Compound	Symmetry	Functional	Result
InN	P4_2/mnm, #136	r2SCAN	cell volume 130.8 Å³; number of formula units Z 4
BaMoWO6	P312	r2SCAN	cell volume 139.4 Å³; number of atoms in the cell 9
Th3IrPt2Al3	P-62m	r2SCAN	cell volume 190.7 Å³; number of atoms in the cell 9
Al2In2BAs2P3	Cm, #8	PBEsol	cell volume (Z = 2) 420.7 Å³
GaLiSe2	P3m1, #156	r2SCAN+rVV10	cell volume 90.64 Å³; number of atoms in the cell 4
wurtzite CdO	-	revPBE+D3(BJ)	cell volume (Z = 2) 67.15 Å³; volume per atom 16.79 Å³
AgMgCl3	R-3, #148	r2SCAN+D4	cell volume (hexagonal axes, 30 atoms) 659.8 Å³
Ga3InN4	P3m1, #156	LDA	cell volume 97.53 Å³; number of formula units Z 1
ZnMg5	P4/mmm, #123	PET-OMat-S (machine-learned potential)	cell volume (Z = 1) 128.1 Å³; volume per atom 21.35 Å³
PbB2O3F2	P31m	r2SCAN	cell volume (Z = 1) 83.68 Å³
Ir2O3F	P2/m	r2SCAN	cell volume (24 atoms) 269.5 Å³
In3TiHf4	P4/mmm, #123	r2SCAN	cell volume 168.6 Å³; number of atoms in the cell 8
1T-PdTe2	-	revPBE	cell volume (3 atoms) 77.85 Å³; volume per atom 25.95 Å³
Hg2GeSiAs4	C2, #5	PET-OMAD-S (machine-learned potential)	cell volume 391.5 Å³; number of formula units Z 2
WTa3HfC5	I4mm, #107	r2SCAN	cell volume (Z = 2) 223.8 Å³
Au3Sn2	Fdd2	r2SCAN	cell volume 846.5 Å³; number of formula units Z 8